Computed values

HSE06 gives SrCu2SiS4 [P3_121, No. 152] a cell volume (Z = 3) of 486.7 Å³.
r²SCAN+D3(BJ) gives W2TiC2Si [Cm, No. 8] a cell volume V of 143.9 Å³ and a number of atoms in the cell of 12.
MS0 predicts that antiperovskite Sc3SnC has a volume of the unit cell of 93.64 Å³ and a number of formula units Z of 1.
r²SCAN gives Cs3P [P6/mmm, No. 191] a unit cell volume of 258.9 Å³ and a number of formula units Z of 1.